DFT results

Crystal	Space group	Theory	Volume of the conventional unit cell (hexagonal axes) [Å³]	Number of atoms in the cell
CaCdC2O6	R-3	PET-OMat-S (machine-learned potential)	371.2	30